Within r2SCAN meta-GGA, Sc4SiAsSe2 (space group P2/m, no. 10) is found to have a formation energy from the elements of -1.56 eV per atom.